Computed values

| Crystal | Space group | Theory | Remark | Result | measured |
|---|---|---|---|---|---|
| CaFeB$_4$ (calcium iron boride) | Cmmm | DFT (r2SCAN) | - | convex hull distance ΔE$_{hull}$ 51 meV atom⁻¹; energy of cohesion 5.60 eV per atom; DOS at E$_F$ 0.04 per eV per atom; unenhanced Sommerfeld coefficient γ 0.54 mJ/(mol K²); density 4.09 g/cc | - |
| NaCl-type RbI | - | PET-OMAD-S (machine-learned potential) | - | average linear thermal expansion coefficient at 300 K 43.88 10⁻⁶/K; Grüneisen parameter at 300 K 1.673; heat capacity at constant pressure (300 K) 52.86 J/(mol K); entropy (298.15 K) 120.50 J/(mol K) | linear thermal expansion coefficient = 39.2 10⁻⁶/K (283 K), Grüneisen parameter = 1.51 (300 K), heat capacity = 12.5 cal/(mol K) (298 K), standard entropy = 118.4 J/(mol K) (B1, 298.15 K) |
| amorphous indium-arsenic-tellurium (8 at.% In, 16 at.% As and 76 at.% Te) | - | r2SCAN+rVV10 | a learned potential made the glass | vibrational entropy at 300 K 5.99 k_B per atom; ZPE 18.1 meV atom⁻¹ | - |
| BaFeTeO$_6$ | P312 | r2SCAN+U | Force constants that were fitted to randomly displaced supercells do give a clearly imaginary mode, which these waves may have missed | vibrational entropy S$_{vib}$ at T = 50 K 18.9 J/(mol K); vibrational entropy S$_{vib}$ at T = 100 K 54.9 J/(mol K); vibrational entropy S$_{vib}$ at T = 200 K 126.9 J/(mol K); vibrational entropy S$_{vib}$ at T = 298 K 188.1 J/(mol K); vibrational entropy S$_{vib}$ at T = 600 K 322.2 J/(mol K); vibrational entropy S$_{vib}$ at T = 1000 K 431.1 J/(mol K) | - |
| SrPdAu$_{11}$ intermetallic | C2/m | DFT (r2SCAN) | - | convex hull distance ΔE$_{hull}$ 12 meV atom⁻¹; energy of cohesion 3.59 eV per atom; DOS at E$_F$ 0.27 per eV per atom; unenhanced Sommerfeld coefficient γ 8.2 mJ/(mol K²); density 15.73 g/cc; ΔH$_f$ (incl. SOC) -0.238 eV per atom | - |
| Zr2IrZn6 | P-3m1 | DFT (r2SCAN) | - | convex hull distance ΔE$_{hull}$ 93 meV atom⁻¹; energy of cohesion 3.38 eV per atom; DOS at E$_F$ 0.39 per eV per atom; unenhanced Sommerfeld coefficient γ 8.37 mJ/(mol K²); density 8.96 g/cc; ΔH$_f$ (incl. SOC) -0.348 eV per atom | - |
| ScC (scandium carbide) | Pnma | DFT (r2SCAN) | - | convex hull distance ΔE$_{hull}$ 8 meV atom⁻¹; energy of cohesion 6.41 eV per atom; DOS at E$_F$ 0.27 per eV per atom; unenhanced Sommerfeld coefficient γ 1.28 mJ/(mol K²); density 3.81 g/cc | ScC (Fm-3m): Sommerfeld coefficient = 6 mJ/(mol K²) (low-temperature specific heat), density = 3.59 g/cm³ |
| Y2Ni2Zn3 | C2/m | DFT (r2SCAN) | - | convex hull distance ΔE$_{hull}$ 1 meV atom⁻¹; energy of cohesion 3.57 eV per atom; DOS at E$_F$ 0.49 per eV per atom; unenhanced Sommerfeld coefficient γ 8.12 mJ/(mol K²); density 6.81 g/cc | - |